{"formula": "KNaMo₂O₄", "sg": "P6₃/mmc, No. 194", "xc": "r2SCAN+U", "calculated density [g/cm3]": 5.18, "energy relative to competing phases [meV per atom]": 8}
{"formula": "Ti₂Te₃", "sg": "R3̄m, No. 166", "xc": "r2SCAN+rVV10", "calculated density [g/cm3]": 6.039, "average nearest-neighbor distance [Å]": 2.776, "unit-cell parameter a [Å]": 3.879, "lattice constant c [Å]": 30.29, "average Ti-site bond length (6 nearest neighbors) [Å]": 2.821}